amorphous (Ta2O5)0.401(HfO2)0.394(ZrO2)0.146(Nb2O5)0.058 by r2SCAN+rVV10 (remark: a learned potential made the glass) => specific heat capacity in the harmonic approximation at 100 K 0.131 J g⁻¹ K⁻¹, specific heat capacity in the harmonic approximation at 150 K 0.193 J g⁻¹ K⁻¹, specific heat capacity in the harmonic approximation at 200 K 0.241 J g⁻¹ K⁻¹, specific heat capacity in the harmonic approximation at 250 K 0.278 J g⁻¹ K⁻¹, specific heat capacity in the harmonic approximation at room temperature 0.305 J g⁻¹ K⁻¹, specific heat capacity in the harmonic approximation at 400 K 0.341 J g⁻¹ K⁻¹
amorphous Ni44Ti27Al19P10 by DFT-r2SCAN (remark: a learned potential made the glass; some cells are partly ordered) => specific heat capacity in the harmonic approximation at 500 K 0.510 J g⁻¹ K⁻¹, specific heat capacity in the harmonic approximation at 600 K 0.516 J g⁻¹ K⁻¹
amorphous (Al2O3)0.6(La2O3)0.4 by r2SCAN+rVV10 (remark: a learned potential made the glass) => specific heat capacity in the harmonic approximation at 500 K 0.568 J g⁻¹ K⁻¹, specific heat capacity in the harmonic approximation at 600 K 0.590 J g⁻¹ K⁻¹
amorphous Si0.68Y0.2Al0.12O0.566N0.849 by r2SCAN+rVV10 (remark: a learned potential made the glass) => specific heat capacity in the harmonic approximation at 100 K 0.190 J g⁻¹ K⁻¹, specific heat capacity in the harmonic approximation at 150 K 0.318 J g⁻¹ K⁻¹, specific heat capacity in the harmonic approximation at 200 K 0.430 J g⁻¹ K⁻¹, specific heat capacity in the harmonic approximation at 250 K 0.525 J g⁻¹ K⁻¹, specific heat capacity in the harmonic approximation at room temperature 0.604 J g⁻¹ K⁻¹, specific heat capacity in the harmonic approximation at 400 K 0.719 J g⁻¹ K⁻¹
amorphous (ZrO2)0.964(La2O3)0.036 by r2SCAN+rVV10 (remark: a learned potential made the glass) => specific heat capacity in the harmonic approximation at 100 K 0.173 J g⁻¹ K⁻¹, specific heat capacity in the harmonic approximation at 150 K 0.274 J g⁻¹ K⁻¹, specific heat capacity in the harmonic approximation at 200 K 0.352 J g⁻¹ K⁻¹, specific heat capacity in the harmonic approximation at 250 K 0.409 J g⁻¹ K⁻¹, specific heat capacity in the harmonic approximation at room temperature 0.449 J g⁻¹ K⁻¹, specific heat capacity in the harmonic approximation at 400 K 0.499 J g⁻¹ K⁻¹
amorphous Si0.75La0.25O0.463N0.941 by r2SCAN+rVV10 (remark: a learned potential made the glass) => specific heat capacity in the harmonic approximation at 500 K 0.633 J g⁻¹ K⁻¹, specific heat capacity in the harmonic approximation at 600 K 0.671 J g⁻¹ K⁻¹
amorphous SiO1.634N0.244 by r2SCAN+rVV10 (remark: a learned potential made the glass) => specific heat capacity in the harmonic approximation at 100 K 0.240 J g⁻¹ K⁻¹, specific heat capacity in the harmonic approximation at 150 K 0.391 J g⁻¹ K⁻¹, specific heat capacity in the harmonic approximation at 200 K 0.521 J g⁻¹ K⁻¹, specific heat capacity in the harmonic approximation at 250 K 0.631 J g⁻¹ K⁻¹, specific heat capacity in the harmonic approximation at room temperature 0.725 J g⁻¹ K⁻¹, specific heat capacity in the harmonic approximation at 400 K 0.869 J g⁻¹ K⁻¹
amorphous As31Ge7Se62 by r2SCAN+rVV10 (remark: a learned potential made the glass) => specific heat capacity in the harmonic approximation at 100 K 0.223 J g⁻¹ K⁻¹, specific heat capacity in the harmonic approximation at 150 K 0.267 J g⁻¹ K⁻¹, specific heat capacity in the harmonic approximation at 200 K 0.288 J g⁻¹ K⁻¹, specific heat capacity in the harmonic approximation at 250 K 0.299 J g⁻¹ K⁻¹, specific heat capacity in the harmonic approximation at room temperature 0.306 J g⁻¹ K⁻¹, specific heat capacity in the harmonic approximation at 400 K 0.313 J g⁻¹ K⁻¹